monoclinic CrAlScFeTe6 in P21 by r2SCAN+rVV10 -> largest atomic magnetic moment 3.39 μ_B, saturation magnetisation μ_0M_s 0.00 T, min(E_non-FM) − E_FM -160 meV per magnetic atom
Al2TeO6 in Pnma, (100) surface by r2SCAN meta-GGA -> E_surf 1.30 J/m²
monoclinic PuLaNa2S4 in P2/m by r2SCAN meta-GGA -> atomic volume 24.7 Å³/atom
zinc-blende GaN in F-43m by full matrix elements in PBEsol, on HSE06's bands -> μ_n computed using full matrix elements 2000 cm² V⁻¹ s⁻¹, μ_p (full-matrix-element calculation) 98 cm² V⁻¹ s⁻¹
stannite CdCu2GeS4 by HSE06+SOC -> undoped Seebeck coefficient α at 900 K (scattering rate ∝ DOS) -878 μV/K
orthorhombic CsH3FPO4 in Pbca by r2SCAN meta-GGA -> V_zz(Cs) 7.48 ×10²¹ V/m², EFG asymmetry parameter η at the Cs site 0.24, Cs quadrupolar coupling magnitude 0.620 MHz, Cs NQR frequency ν_NQR (highest line) 0.132 MHz, V_zz(P) -2.80 ×10²¹ V/m², EFG asymmetry parameter η at the P site 0.95
HfCo2Sn2 in Pmmn by r2SCAN meta-GGA -> density of states at the Fermi level 0.27 per eV per atom
hexagonal NaSb3F10 in P63 by r2SCAN meta-GGA -> ordinary refractive index 1.621, n_c 1.524